formula & space group & functional & result \\
\hline
TaPdPt4 & C2/m & r²SCAN & E_hull 15 meV per atom; cohesive energy per atom 6.34 eV atom⁻¹; electronic density of states at the Fermi level N(EF) 0.56 per eV per atom; Sommerfeld constant without mass enhancement 7.92 mJ/(mol K²); theoretical density 19.13 g/cc; formation energy with SOC -0.528 eV atom⁻¹ \\
Ba1 Bi1 Mg1 Sb1 & I4/mmm & r2SCAN+rVV10 & E_hull 85 meV per atom; cohesive energy per atom 3.17 eV atom⁻¹; electronic density of states at the Fermi level N(EF) 0.18 per eV per atom; Sommerfeld constant without mass enhancement 1.64 mJ/(mol K²); theoretical density 6.21 g/cc; formation energy with SOC -0.814 eV atom⁻¹ \\
Co1 Rh2 Te6 & C2/m & r2SCAN+rVV10 & E_hull 36 meV per atom; cohesive energy per atom 3.86 eV atom⁻¹; electronic density of states at the Fermi level N(EF) 0.52 per eV per atom; Sommerfeld constant without mass enhancement 10.98 mJ/(mol K²); theoretical density 8.07 g/cc; formation energy with SOC -0.347 eV atom⁻¹ \\
YMg14Ga & P-6m2 & r²SCAN & E_hull 96 meV per atom; cohesive energy per atom 1.94 eV atom⁻¹; electronic density of states at the Fermi level N(EF) 0.47 per eV per atom; Sommerfeld constant without mass enhancement 17.9 mJ/(mol K²); theoretical density 2.26 g/cc \\